At the r2SCAN+rVV10 level, monoclinic BeTe2Zn (No. 8) (600 K) shows a lattice thermal conductivity (a) of 6.8 W/(m K), a lattice thermal conductivity (b) of 7.9 W/(m K) and a lattice thermal conductivity (c) of 6.6 W/(m K).
According to DFT (r2SCAN), orthorhombic Al2N2O3SiSr (No. 19) (600 K) has a lattice thermal conductivity of 2.0 W/(m K), an isotopically pure lattice thermal conductivity of 2.1 W/(m K), a lattice thermal conductivity in 100 nm grains of 1.9 W/(m K), a lattice thermal diffusivity of 0.71 mm²/s, an isochoric heat capacity of 2.89 MJ/(m³ K) and a heat capacity weighted anharmonic linewidth percent of frequency of 3.8.
According to r2SCAN+U, rhombohedral AlCo5O8 (No. 166) (300 K) has a lattice thermal conductivity (a) of 54 W/(m K), a lattice thermal conductivity (b) of 54 W/(m K) and a lattice thermal conductivity (c) of 53 W/(m K).
According to r2SCAN+rVV10, rhombohedral AsInSeZn (No. 160) (600 K) has a lattice thermal conductivity (a) of 4.2 W/(m K), a lattice thermal conductivity (b) of 4.2 W/(m K) and a lattice thermal conductivity (c) of 4.5 W/(m K).
According to DFT (r2SCAN), monoclinic Al2O11Se4 (No. 7) (300 K) has a lattice thermal conductivity of 3.5 W/(m K), an isotopically pure lattice thermal conductivity of 3.5 W/(m K), a lattice thermal conductivity in 100 nm grains of 2.3 W/(m K), a lattice thermal diffusivity of 1.6 mm²/s, an isochoric heat capacity of 2.23 MJ/(m³ K) and a heat capacity weighted anharmonic linewidth percent of frequency of 2.0.
According to DFT (r2SCAN), Cu3ScS3 (R-3) (at 300 K) has a lattice thermal conductivity of 1.3 W/(m K), an isotopically pure lattice thermal conductivity of 1.3 W/(m K), a lattice thermal conductivity in 100 nm grains of 1.0 W/(m K), a lattice thermal diffusivity of 0.54 mm²/s, an isochoric heat capacity of 2.36 MJ/(m³ K) and a heat capacity weighted anharmonic linewidth percent of frequency of 6.8.
At the DFT (r2SCAN) level, tetragonal LiN2U (No. 141) (600 K) shows a lattice thermal conductivity of 5.0 W/(m K), an isotopically pure lattice thermal conductivity of 5.0 W/(m K), a lattice thermal conductivity in 100 nm grains of 3.3 W/(m K), a lattice thermal diffusivity of 1.7 mm²/s, an isochoric heat capacity of 2.93 MJ/(m³ K) and a heat capacity weighted anharmonic linewidth percent of frequency of 6.4.
According to DFT (r2SCAN), rhombohedral ordered Sr3.5Ca0.5PdO6 (No. 155) (600 K) has a lattice thermal conductivity (a) of 2.0 W/(m K), a lattice thermal conductivity (b) of 2.0 W/(m K) and a lattice thermal conductivity (c) of 2.6 W/(m K).
At the DFT (r2SCAN) level, hexagonal MnNa6S4 (No. 186) (300 K) shows a lattice thermal conductivity (a) of 1.4 W/(m K), a lattice thermal conductivity (b) of 1.4 W/(m K) and a lattice thermal conductivity (c) of 1.6 W/(m K).
According to r2SCAN+rVV10, Ag2HgSnTe3S (Cm) (at 300 K) has a lattice thermal conductivity (a) of 0.37 W/(m K), a lattice thermal conductivity (b) of 0.40 W/(m K) and a lattice thermal conductivity (c) of 0.40 W/(m K).
At the r2SCAN+rVV10 level, orthorhombic Nd2Te3 (No. 62) (600 K) shows a lattice thermal conductivity of 1.0 W/(m K), an isotopically pure lattice thermal conductivity of 1.1 W/(m K), a lattice thermal conductivity in 100 nm grains of 0.92 W/(m K), a lattice thermal diffusivity of 0.83 mm²/s, an isochoric heat capacity of 1.27 MJ/(m³ K) and a heat capacity weighted anharmonic linewidth percent of frequency of 2.5.
At the DFT (r2SCAN) level, monoclinic F7LaSn (No. 14) (300 K) shows a lattice thermal conductivity of 1.7 W/(m K), an isotopically pure lattice thermal conductivity of 1.7 W/(m K), a lattice thermal conductivity in 100 nm grains of 1.4 W/(m K), a lattice thermal diffusivity of 0.79 mm²/s, an isochoric heat capacity of 2.16 MJ/(m³ K) and a heat capacity weighted anharmonic linewidth percent of frequency of 4.0.
At the r2SCAN+rVV10 level, GeP2Se6 (R3) (at 300 K) shows a lattice thermal conductivity of 2.6 W/(m K), an isotopically pure lattice thermal conductivity of 2.6 W/(m K), a lattice thermal conductivity in 100 nm grains of 1.7 W/(m K), a lattice thermal diffusivity of 1.7 mm²/s, an isochoric heat capacity of 1.53 MJ/(m³ K) and a heat capacity weighted anharmonic linewidth percent of frequency of 1.7.
According to r2SCAN+rVV10, tetragonal BiCaFSe2 (No. 129) (300 K) has a lattice thermal conductivity of 2.5 W/(m K), an isotopically pure lattice thermal conductivity of 2.6 W/(m K), a lattice thermal conductivity in 100 nm grains of 2.1 W/(m K), a lattice thermal diffusivity of 1.5 mm²/s, an isochoric heat capacity of 1.67 MJ/(m³ K) and a heat capacity weighted anharmonic linewidth percent of frequency of 3.5.
At the DFT (r2SCAN) level, Ba3Ca2Si2N6 (C2/c) (at 300 K) shows a lattice thermal conductivity (a) of 2.9 W/(m K), a lattice thermal conductivity (b) of 2.5 W/(m K) and a lattice thermal conductivity (c) of 2.5 W/(m K).
At the DFT (r2SCAN) level, rhombohedral Ca3O6Ru (No. 148) (600 K) (remark: metallic, and in good metals electrons carry most of the heat; the lattice part leaves out scattering by electrons, so may be too high) shows a lattice thermal conductivity of 3.3 W/(m K), an isotopically pure lattice thermal conductivity of 3.3 W/(m K), a lattice thermal conductivity in 100 nm grains of 2.6 W/(m K), a lattice thermal diffusivity of 1.2 mm²/s, an isochoric heat capacity of 2.85 MJ/(m³ K) and a heat capacity weighted anharmonic linewidth percent of frequency of 4.1.
According to r2SCAN+rVV10, BaAgScTe3 (P21/m) (at 300 K) has a lattice thermal conductivity of 1.3 W/(m K), an isotopically pure lattice thermal conductivity of 1.3 W/(m K), a lattice thermal conductivity in 100 nm grains of 0.99 W/(m K), a lattice thermal diffusivity of 1.0 mm²/s, an isochoric heat capacity of 1.30 MJ/(m³ K) and a heat capacity weighted anharmonic linewidth percent of frequency of 3.7.
According to DFT (r2SCAN), tetragonal Bi2IO4Pr (No. 123) (600 K) has a lattice thermal conductivity (a) of 3.2 W/(m K), a lattice thermal conductivity (b) of 3.2 W/(m K) and a lattice thermal conductivity (c) of 0.68 W/(m K).
According to r2SCAN+rVV10, InSe (C2/m) (at 600 K) has a lattice thermal conductivity (a) of 2.1 W/(m K), a lattice thermal conductivity (b) of 2.2 W/(m K) and a lattice thermal conductivity (c) of 0.97 W/(m K).
According to DFT (r2SCAN), monoclinic O4PdSe (No. 15) (600 K) has a lattice thermal conductivity (a) of 3.0 W/(m K), a lattice thermal conductivity (b) of 0.97 W/(m K) and a lattice thermal conductivity (c) of 2.8 W/(m K).
At the DFT (r2SCAN) level, Ba2GeO4 (Pnma) (at 300 K) shows a lattice thermal conductivity of 1.7 W/(m K), an isotopically pure lattice thermal conductivity of 1.7 W/(m K), a lattice thermal conductivity in 100 nm grains of 1.3 W/(m K), a lattice thermal diffusivity of 0.97 mm²/s, an isochoric heat capacity of 1.72 MJ/(m³ K) and a heat capacity weighted anharmonic linewidth percent of frequency of 3.7.
At the DFT (r2SCAN) level, Ba3Sn2O7 (I4/mmm) (at 600 K) shows a lattice thermal conductivity (a) of 3.1 W/(m K), a lattice thermal conductivity (b) of 3.1 W/(m K) and a lattice thermal conductivity (c) of 1.8 W/(m K).
At the r2SCAN+rVV10 level, MgGa2Se2S2 (R-3m) (at 300 K) shows a lattice thermal conductivity (a) of 19 W/(m K), a lattice thermal conductivity (b) of 19 W/(m K) and a lattice thermal conductivity (c) of 2.4 W/(m K).
At the r2SCAN+rVV10 level, monoclinic ordered CdSnAs1.5P0.5 (No. 5) (600 K) shows a lattice thermal conductivity (a) of 3.7 W/(m K), a lattice thermal conductivity (b) of 3.5 W/(m K) and a lattice thermal conductivity (c) of 3.4 W/(m K).
At the DFT (r2SCAN) level, scheelite-type AsO4Y (No. 88) (600 K) shows a lattice thermal conductivity of 5.8 W/(m K), an isotopically pure lattice thermal conductivity of 5.8 W/(m K), a lattice thermal conductivity in 100 nm grains of 4.7 W/(m K), a lattice thermal diffusivity of 1.8 mm²/s, an isochoric heat capacity of 3.22 MJ/(m³ K) and a heat capacity weighted anharmonic linewidth percent of frequency of 2.3.
According to DFT (r2SCAN), orthorhombic F3OSb (No. 19) (300 K) has a lattice thermal conductivity (a) of 1.7 W/(m K), a lattice thermal conductivity (b) of 1.7 W/(m K) and a lattice thermal conductivity (c) of 1.9 W/(m K).
According to DFT (r2SCAN), CuCo4GaSe8 (F-43m) (at 300 K) has a lattice thermal conductivity of 11 W/(m K), an isotopically pure lattice thermal conductivity of 12 W/(m K), a lattice thermal conductivity in 100 nm grains of 5.5 W/(m K), a lattice thermal diffusivity of 5.5 mm²/s, an isochoric heat capacity of 2.09 MJ/(m³ K) and a heat capacity weighted anharmonic linewidth percent of frequency of 0.64.
At the r2SCAN+U level, orthorhombic FeO6Y3 (No. 36) (300 K) shows a lattice thermal conductivity (a) of 4.9 W/(m K), a lattice thermal conductivity (b) of 4.0 W/(m K) and a lattice thermal conductivity (c) of 7.1 W/(m K).
At the DFT (r2SCAN) level, monoclinic Ca2O6PtRh (No. 12) (600 K) shows a lattice thermal conductivity of 9.3 W/(m K), an isotopically pure lattice thermal conductivity of 9.4 W/(m K), a lattice thermal conductivity in 100 nm grains of 7.1 W/(m K), a lattice thermal diffusivity of 2.7 mm²/s, an isochoric heat capacity of 3.42 MJ/(m³ K) and a heat capacity weighted anharmonic linewidth percent of frequency of 1.9.
At the r2SCAN+U level, rhombohedral AlCoO3 (No. 148) (600 K) shows a lattice thermal conductivity of 17 W/(m K), an isotopically pure lattice thermal conductivity of 17 W/(m K), a lattice thermal conductivity in 100 nm grains of 12 W/(m K), a lattice thermal diffusivity of 4.0 mm²/s, an isochoric heat capacity of 4.29 MJ/(m³ K) and a heat capacity weighted anharmonic linewidth percent of frequency of 1.1.
At the DFT (r2SCAN) level, hexagonal Al5Co2 (No. 194) (300 K) (remark: metallic, and in good metals electrons carry most of the heat; the lattice part leaves out scattering by electrons, so may be too high) shows a lattice thermal conductivity (a) of 6.9 W/(m K), a lattice thermal conductivity (b) of 6.9 W/(m K) and a lattice thermal conductivity (c) of 8.9 W/(m K).
At the r2SCAN+rVV10 level, RbEuSiS4 (P212121) (at 300 K) shows a lattice thermal conductivity (a) of 0.90 W/(m K), a lattice thermal conductivity (b) of 1.1 W/(m K) and a lattice thermal conductivity (c) of 0.45 W/(m K).